## Mg2AgIn2 (space group Amm2)
DFT (r2SCAN) results
interband ε2 (0.5 eV): 83
interband ε2 (0.75 eV): 45
interband ε2 (1 eV): 40
interband ε2 (1.25 eV): 29
interband ε2 (1.5 eV): 29
interband ε2 (2 eV): 24

## Sr2Ca3Mg (space group Cmmm)
DFT (r2SCAN) results
interband ε2 (3 eV): 2.4
interband ε2 (5 eV): 2.7

## TaNb2Mo5 (space group I4/mmm)
DFT (r2SCAN) results
interband ε2 (0.5 eV): 29
interband ε2 (0.75 eV): 33
interband ε2 (1 eV): 32
interband ε2 (1.25 eV): 35
interband ε2 (1.5 eV): 34
interband ε2 (2 eV): 22

## TiNi4Pt3 (space group I4/mmm)
DFT (r2SCAN) results
interband ε2 (3 eV): 17
interband ε2 (5 eV): 5.7

## BaAu10Sn (space group Pmmm)
DFT (r2SCAN) results
interband ε2 (0.5 eV): 69
interband ε2 (0.75 eV): 49
interband ε2 (1 eV): 45
interband ε2 (1.25 eV): 33
interband ε2 (1.5 eV): 22
interband ε2 (2 eV): 13

## Mg3Au8 (space group C2/m)
DFT (r2SCAN) results
interband ε2 (0.5 eV): 82
interband ε2 (0.75 eV): 52
interband ε2 (1 eV): 35
interband ε2 (1.25 eV): 27
interband ε2 (1.5 eV): 19
interband ε2 (2 eV): 8.9

## Ca4GaP (space group P4/mmm)
DFT (r2SCAN) results
interband ε2 (0.5 eV): 7.8
interband ε2 (0.75 eV): 6.6
interband ε2 (1 eV): 7.2
interband ε2 (1.25 eV): 10
interband ε2 (1.5 eV): 10
interband ε2 (2 eV): 6.2

## Ca2Cu6Sb5 (space group I4/mmm)
DFT (r2SCAN) results
interband ε2 (3 eV): 16
interband ε2 (5 eV): 7.2

## HfZr2NiRh2Al3 (space group Amm2)
DFT (r2SCAN) results
interband ε2 (0.5 eV): 46
interband ε2 (0.75 eV): 21
interband ε2 (1 eV): 25
interband ε2 (1.25 eV): 37
interband ε2 (1.5 eV): 33
interband ε2 (2 eV): 26

## InTe2 (space group C2/m)
r2SCAN+rVV10 results
interband ε2 (0.5 eV): 2.0
interband ε2 (0.75 eV): 7.7
interband ε2 (1 eV): 8.2
interband ε2 (1.25 eV): 14
interband ε2 (1.5 eV): 11
interband ε2 (2 eV): 12

## Ag5PTe6 (space group C2/m)
r2SCAN+rVV10 results
interband ε2 (3 eV): 11
interband ε2 (5 eV): 6.0

## Nb4CuC2S (space group P-6m2)
DFT (r2SCAN) results
interband ε2 (3 eV): 17
interband ε2 (5 eV): 11

## Mg6IrPd5 (space group Cmmm)
DFT (r2SCAN) results
interband ε2 (0.5 eV): 70
interband ε2 (0.75 eV): 34
interband ε2 (1 eV): 22
interband ε2 (1.25 eV): 17
interband ε2 (1.5 eV): 15
interband ε2 (2 eV): 14

## Ti4GaAsN2 (space group P-6m2)
DFT (r2SCAN) results
interband ε2 (3 eV): 13
interband ε2 (5 eV): 10

## LaAg3Ti4O12 (space group Im-3)
DFT (r2SCAN) results
interband ε2 (3 eV): 4.8
interband ε2 (5 eV): 5.4

## LiBa2Ag4Al5 (space group Amm2)
DFT (r2SCAN) results
interband ε2 (0.5 eV): 60
interband ε2 (0.75 eV): 41
interband ε2 (1 eV): 32
interband ε2 (1.25 eV): 25
interband ε2 (1.5 eV): 26
interband ε2 (2 eV): 25